Calculated properties

With r2SCAN, we obtain for Mn2ScSi2 (I4/mmm, no. 139) a 3d-projected local density of states at the Fermi level per eV per scandium atom of 0.39, a 3d-projected local density of states at the Fermi level per eV per manganese atom of 0.57 and a 3p-projected local density of states at the Fermi level per eV per silicon atom of 0.11.
With r2SCAN+rVV10, we obtain for BaTe3 (Pmm2) a 5d-projected local density of states at the Fermi level per eV per barium atom of 0.040, a 5s-projected local density of states at the Fermi level per eV per tellurium atom of 0.015 and a 5p-projected local density of states at the Fermi level per eV per tellurium atom of 0.20.